Calculated properties

crystal	space group	case	functional	result
GaCo3Sc4	P4/mmm	-	DFT (r2SCAN)	avg. Bader vol. (Sc) 11.2 Å³; avg. Bader vol. (Co) 21.3 Å³; avg. Bader vol. (Ga) 24.3 Å³
strontium dialuminate	C2/c	(100)-oriented surface, top layer half a layer of SrO, then AlO2	DFT (r2SCAN)	bulk CBM minus lowest unoccupied surface-state energy 0.59 eV; isotropic surface stress f (tensile positive) -0.5 N/m
AgPS3	C2/m	-	DFT (r2SCAN)	heat of formation -0.24 eV per atom
B2CS	I-42d	-	DFT (r2SCAN)	Froehlich coupling parameter of the electron polaron 0.163; polaron binding energy for electrons 19 meV; effective mass of the electron polaron 0.39 m₀; Fröhlich polaron coupling constant for holes 0.161; binding energy of the hole polaron 19 meV; polaron-renormalized hole effective mass 0.40 m₀
Al4Ba9	I4/m	-	DFT (r2SCAN)	unscreened plasma frequency 1.49 eV; Fermi velocity v_F (rms) 1.75 ×10⁵ m/s; resistivity–mean free path product (ρλ) 42.2 ×10⁻¹⁶ Ω m²; lowest Drude plasma frequency 1.43 eV; maximum plasma energy ħω_p 1.61 eV; figure of merit ρλ along the optimal transport axis 35.8 ×10⁻¹⁶ Ω m²
HfTa2SiC4	P3m1	lattice fixed to that of Ta2TiSiC4	PET-OMat-S (machine-learned potential)	shear modulus (VRH average) 53.67 GPa; isotropic Young's modulus in the Voigt–Reuss–Hill (VRH) scheme 148.9 GPa; C11 313.0 GPa; C12 156.6 GPa; C13 192.4 GPa; C33 270.6 GPa
Pt9VHf2	P4/mmm	-	DFT (r2SCAN)	V atomic magnetic moment μ(V) 1.77 μ_B
Tl2VBr4Cl2	C2/m	-	r2SCAN+U+rVV10	V_zz at the Tl nucleus 1.79 ×10²¹ V/m²; Tl quadrupolar asymmetry parameter η_Q 0.66; V_zz at the V nucleus 3.57 ×10²¹ V/m²; V quadrupolar asymmetry parameter η_Q 0.01; magnitude of the V quadrupole coupling constant 4.49 MHz; highest V NQR frequency 0.963 MHz
Sn2Zn4Ba3	C2/m	-	DFT (r2SCAN)	elastic shear modulus 20.9 GPa; Young's modulus of elasticity 52.6 GPa; Poisson's coefficient ν 0.26; crystallographic density D_x 5.47 g cm⁻³; K 35.8 GPa; universal elastic anisotropy index 0.68
MoSiO5	I4mm	-	r2SCAN+rVV10	crystallographic density D_x 3.34 g cm⁻³; formation energy with respect to competing phases 305 meV/atom; cohesive energy 5.78 eV per atom
CaCN2	R-3m	(01-12) surface, ending in N over CaC, from the bulk band edges	hybrid DFT (HSE06)	E_vac − E_VBM 5.44 eV
ZnYCsSe3	Cmcm	-	DFT (r2SCAN)	heat of formation -1.67 eV per atom
AlCuP2S6	R3	at a temperature of 600 K	r2SCAN+rVV10	heat-carrier mean free path (median) 30 nm; median v_g (heat carriers) 3.6 km s⁻¹; median phonon lifetime (heat-carrying modes) 8.5 ps
La12Ni6Ga	Im-3	-	DFT (r2SCAN)	K_0 40 GPa
SrNaP3O9	P-1	at a temperature of 300 K	DFT (r2SCAN)	median phonon group velocity (heat-carrying modes, minimum-κ direction) 1.9 km s⁻¹; median τ_ph (heat carriers, lowest-κ direction) 4.8 ps
VSnBr4	P2/m	-	r2SCAN+U+rVV10	theoretical energy band gap 2.10 eV